Task: estimate the r2SCAN, quasi-harmonic to first order, at constant pressure, with the electrons' part, if any result for As3IrSi3 (space group Cm, #8).
Answer: heat capacity at constant pressure at room temperature (r2SCAN) 151.9 J/(mol K)